First-principles data

Crystal  Space group  Case  Theory  Result
B2 MgPd  -  +2% biaxial strain in the (001) plane, other dimensions held  MS2  density of states within about 0.2 eV of the Fermi energy 0.429 states/eV per atom; mean biaxial stress (tension positive) 3.255 GPa
LiLuCl4  I41/a  -  r2SCAN+D4  ρ_calc 4.15 g/cm³; signed distance to the hull of all other phases (positive above) 44 meV/atom
Y3Ge4  Cmcm  -  r2SCAN meta-GGA  degree of current spin polarization (negative when minority-spin dominated) 0.0 %; lowest plasma frequency ωp along any direction 2.59 eV; free-carrier plasma frequency along the direction where it is highest 3.36 eV; electron mean free path–resistivity product λρ_0 29.6 10⁻¹⁶ Ω m²; resistivity–mean free path product along the most favorable axis 24.8 10⁻¹⁶ Ω m²; resistivity × electron MFP, worst axis 39.0 10⁻¹⁶ Ω m²
Li2HfS3  Immm  -  rev-vdW-DF2  theoretical minimum direct energy gap 1.16 eV